Calculated properties

[r2SCAN meta-GGA] In1 O1 Sc2 (space group Cmcm): stiffness matrix element C11 = 162 GPa, stiffness matrix element C12 = 35.8 GPa, stiffness matrix element C13 = 131 GPa, stiffness matrix element C22 = 164 GPa, stiffness matrix element C23 = 48.6 GPa, stiffness matrix element C33 = 151 GPa
[r²SCAN with HSE06 band edges] calcium metagermanate garnet, La-on-Ca substitution, 8e site, x = 0, y = 0.25, z = 0.37, in the growth limit that most favours the defect: energy of formation for net charge +1 with the electron chemical potential at the VBM = -2.77 eV, energy of formation for net charge -1 with the electron chemical potential at the VBM = 5.67 eV